DFT results

r2SCAN+rVV10 gives SmSeCl in No. 59 (remark: 4f levels left out) an E_hull of 69 meV per atom and a mass density of 4.91 g/cc.
hybrid DFT (HSE06) gives EuK2GeSe5 in No. 14 a calculated Eg of 1.66 eV. In experiments on it, the band gap is 1.84 eV (monoclinic).
r2SCAN+rVV10 predicts that C7H13N3O3 in No. 4 has a calculated direct band gap of 4.37 eV.
r2SCAN+U gives TlMnS2O8 in No. 2 a magnitude of ms(Mn) with SOC of 3.41 Bohr magnetons.
DFT (r2SCAN) gives TlSr2RhNb2O9 in P-3m1 an atomic volume of 12.8 Å3/atom.
DFT-PBEsol gives ZrAl3-type InPd3 (-1% (001) biaxial strain) an atomic volume of 15.6 Å3/atom.
DFT (r2SCAN) gives GaZn2Rh4Mg in No. 123 a Drude plasma energy ħΩ_p of 6.15 eV, a √⟨v_F²⟩ of 7.22 ×10⁵ m/s, a resistivity–mean free path product (ρλ) of 9.80 ×10⁻¹⁶ Ω m², a min. plasma freq. of 5.98 eV, a max. plasma freq. of 6.24 eV and a product of resistivity and electron mean free path along the most favourable axis of 9.45 ×10⁻¹⁶ Ω m².
hybrid DFT (HSE06) gives ZnMgSe2 in No. 26 a calculated direct band gap of 3.00 eV, a calculated Eg^SOC of 2.87 eV and a calculated lowest direct bandgap including spin-orbit interaction of 2.87 eV.